First-principles data

At the PBE level, Tl3NSe3 (R3m) shows a volume of the unit cell (hexagonal axes) of 581.4 Å³ and a number of formula units Z of 3.